Calculated properties

AM05 predicts that rhombohedral HfNbC (hafnium niobium carbide) [R3m] has a DOS near EF (about ±0.2 eV) of 0.652 states/eV per atom and an average vF of 3.871 10⁵ m/s.

LDA gives hexagonal Ru-Rh compound Ru₃Rh [P6̄m2] a DOS near EF (about ±0.2 eV) of 0.839 states/eV per atom and an average vF of 5.440 10⁵ m/s.